Computed values

Mn₂VO₆ in P4₂/mnm, no. 136 was studied in r²SCAN+U, where its shear modulus equals 128 GPa and its Young's modulus equals 325 GPa.

LaInF₆ in Fm-3m, no. 225 was studied in r2SCAN, where its shear modulus equals 26.0 GPa, its Young's modulus equals 70.0 GPa, its Poisson ratio equals 0.35, its density equals 3.57 g/cm³, its hydrostatic bulk modulus equals 75.6 GPa and its universal anisotropy index equals 11.

Within r2SCAN, TiVZn6 in P4/mmm is found to have a shear modulus of 54.9 GPa, a Young's modulus of 141 GPa, a Poisson ratio of 0.28, a density of 7.15 g/cm³, a hydrostatic bulk modulus of 106 GPa and a universal anisotropy index of 1.9.

TlMgInCl₆ in P-31c, no. 163 was studied in r²SCAN+rVV10, where its shear modulus equals 8.9 GPa, its Young's modulus equals 23.5 GPa, its Poisson ratio equals 0.33, its density equals 3.62 g/cm³, its hydrostatic bulk modulus equals 20.0 GPa and its universal anisotropy index equals 2.4.

Within r²SCAN+rVV10, BiInSe₃ in Pnma, no. 62 is found to have a shear modulus of 15.5 GPa, a Young's modulus of 40.5 GPa, a Poisson ratio of 0.31, a density of 6.81 g/cm³, a hydrostatic bulk modulus of 35.2 GPa and a universal anisotropy index of 0.80.

SrCdSn in P6₃mc, no. 186 was studied in r²SCAN+rVV10, where its shear modulus equals 32 GPa and its Young's modulus equals 77 GPa.

Within r2SCAN, Eu₂Rh₅B₄ in Fmmm, no. 69 is found to have a shear modulus of 92.9 GPa, a Young's modulus of 237 GPa, a Poisson ratio of 0.28, a density of 9.33 g/cm³, a hydrostatic bulk modulus of 174 GPa and a universal anisotropy index of 0.19.

Within r²SCAN+rVV10, BiMnSe₂ in R-3m, no. 166 is found to have a shear modulus of 15.1 GPa, a Young's modulus of 41.8 GPa, a Poisson ratio of 0.39, a density of 7.06 g/cm³, a hydrostatic bulk modulus of 57.9 GPa and a universal anisotropy index of 9.9.

ScRuPtAl in F-43m, no. 216 was studied in r2SCAN, where its shear modulus equals 102 GPa, its Young's modulus equals 259 GPa, its Poisson ratio equals 0.27, its density equals 10.1 g/cm³, its hydrostatic bulk modulus equals 188 GPa and its universal anisotropy index equals 0.00.

Within r2SCAN, Y5Os2O12 in C2/m is found to have a shear modulus of 79 GPa and a Young's modulus of 207 GPa.

Within r²SCAN+rVV10, BaSrCdAsP in Cmc2₁, no. 36 is found to have a shear modulus of 27.9 GPa, a Young's modulus of 69.6 GPa, a Poisson ratio of 0.24, a density of 5.04 g/cm³, a hydrostatic bulk modulus of 44.2 GPa and a universal anisotropy index of 0.49.

Within r2SCAN, BaRuPF in P4/nmm, no. 129 is found to have a shear modulus of 45.3 GPa, a Young's modulus of 116 GPa, a Poisson ratio of 0.28, a density of 6.13 g/cm³, a hydrostatic bulk modulus of 87.1 GPa and a universal anisotropy index of 0.44.

Within r2SCAN, TiBi₂ in Fddd, no. 70 is found to have a shear modulus of 39 GPa and a Young's modulus of 100 GPa.

Within r²SCAN+rVV10, C₆H₁₆N₆NiS₂ in P-1, no. 2 is found to have a shear modulus of 8.6 GPa, a Young's modulus of 21.9 GPa, a Poisson ratio of 0.27, a density of 1.74 g/cm³, a hydrostatic bulk modulus of 14.2 GPa and a universal anisotropy index of 4.2.

Y₂MnSe₄ in Fd-3m, no. 227 was studied in r²SCAN+rVV10, where its shear modulus equals 20.7 GPa, its Young's modulus equals 55.6 GPa, its Poisson ratio equals 0.34, its density equals 4.75 g/cm³, its hydrostatic bulk modulus equals 59.8 GPa and its universal anisotropy index equals 0.39.

Within r2SCAN, Zr₃ZnO in Cmcm, no. 63 is found to have a shear modulus of 81 GPa and a Young's modulus of 205 GPa.

Within r2SCAN, Tb2CoGa8 in P4/mmm is found to have a shear modulus of 56 GPa and a Young's modulus of 138 GPa.

Ba₇In(BO₃)₆ in R-3, no. 148 was studied in r2SCAN, where its shear modulus equals 27.4 GPa, its Young's modulus equals 72.1 GPa, its Poisson ratio equals 0.31, its density equals 4.93 g/cm³, its hydrostatic bulk modulus equals 62.0 GPa and its universal anisotropy index equals 0.37.

PdRhF₆ in R-3, no. 148 was studied in r2SCAN, where its shear modulus equals 26.7 GPa, its Young's modulus equals 68.9 GPa, its Poisson ratio equals 0.29, its density equals 5.48 g/cm³, its hydrostatic bulk modulus equals 53.0 GPa and its universal anisotropy index equals 1.6.

Within r²SCAN+rVV10, Sc₂Te₅O₁₃ in P-1, no. 2 is found to have a shear modulus of 38.8 GPa, a Young's modulus of 94.2 GPa, a Poisson ratio of 0.21, a density of 5.56 g/cm³, a hydrostatic bulk modulus of 52.9 GPa and a universal anisotropy index of 0.87.

Ba₂SnSb₃ in Pm, no. 6 was studied in r²SCAN+rVV10, where its shear modulus equals 17 GPa and its Young's modulus equals 43 GPa.

YCrTiO6 in Cc was studied in r²SCAN+U, where its shear modulus equals 68.6 GPa, its Young's modulus equals 179 GPa, its Poisson ratio equals 0.30, its density equals 4.49 g/cm³, its hydrostatic bulk modulus equals 149 GPa and its universal anisotropy index equals 0.88.

Within r2SCAN, LaCu₂Ga in R-3m, no. 166 is found to have a shear modulus of 27.3 GPa, a Young's modulus of 73.4 GPa, a Poisson ratio of 0.35, a density of 7.15 g/cm³, a hydrostatic bulk modulus of 78.7 GPa and a universal anisotropy index of 1.5.

C₁₄H₁₁LiO₄ in P-1, no. 2 was studied in r²SCAN+rVV10, where its shear modulus equals 4.5 GPa, its Young's modulus equals 12.0 GPa, its Poisson ratio equals 0.34, its density equals 1.45 g/cm³, its hydrostatic bulk modulus equals 11.3 GPa and its universal anisotropy index equals 10.